First-principles data

We ran r2SCAN+rVV10 on Ba<sub>2</sub>Bi<sub>2</sub>O<sub>5</sub>(10-1) [P2<sub>1</sub>/c] with a Bi(0001) [R-3m] overlayer and found that its shortest nearest-neighbour distance across the interface is 2.88 Å and its interface dipole is 0.814 eV.
We ran r2SCAN+rVV10 on monoclinic Mn1 S4 Si1 in #12 and found that its stiffness coefficient c<sub>11</sub> is 36.1 GPa, its stiffness coefficient c<sub>12</sub> is 17.4 GPa, its stiffness coefficient c<sub>13</sub> is 34.8 GPa, its stiffness coefficient c<sub>22</sub> is 181 GPa, its stiffness coefficient c<sub>23</sub> is 28.2 GPa and its stiffness coefficient c<sub>33</sub> is 132 GPa.
We ran r2SCAN+U shifted to the HSE06 gap on rhombohedral Fe1 Mn2 Nb1 O6 in #146 and found that its threshold energy for direct absorption of 1 per micrometer is 2.80 eV, its calculated absorption onset relative to the band gap is 0.04 eV, its threshold energy for direct absorption of 10 per micrometer is 2.81 eV, its optical absorption coefficient for vertical transitions at a wavelength of 589 nm is 0.00 per μm and its ideal solar cell efficiency for a 0.5 μm thick absorber with direct absorption only is 7.0 %.
When C24H30N8O6S2 in P-1 is calculated with HSE06, the calculated minimum vertical gap between the valence and conduction bands is 2.39 eV and the bandgap calculated with spin–orbit coupling (SOC) is 2.39 eV.
We ran r²SCAN on monoclinic Mg2 Si2 Sr1 in #11 and found that its atomic volume is 22.9 Å³ per atom.
When Mo2O5 in Pmmn is calculated with HSE06, the largest unsigned sphere-projected magnetic moment among molybdenum sites is 0.36 μB.
We ran HSE06 on monoclinic Na1 Pb2 Se4 Tl1 in #10 and found that its bandgap calculated with spin–orbit coupling (SOC) is 0.00 eV.
When electron carriers in rhombohedral Bi2 Se2 Te1 in #160 is calculated with r2SCAN + spin-orbit coupling (remark: The undoped crystal's own electrons and holes change the coefficient by 10 μV/K or more up to 10¹⁸ per cm³ at 300 K, up to 10¹⁹ at 600 K and up to 10²⁰ at 900 K, and the second set's often at heavier doping and lower temperature too. Those values hang on the gap, and on giving electrons and holes the same relaxation time. r2SCAN usually makes a gap too narrow. HSE06 gives these bands a gap of 0.05 eV), the peak relaxation-time-normalized power factor at 300 K with S at least 100 μV K⁻¹ in absolute value is 1.5 ×10¹⁰ W/(m K² s), the peak relaxation-time-normalized power factor at 600 K with S at least 100 μV K⁻¹ in absolute value is 7.5 ×10¹⁰ W/(m K² s) and the peak relaxation-time-normalized power factor at 900 K with S at least 100 μV K⁻¹ in absolute value is 14 ×10¹⁰ W/(m K² s).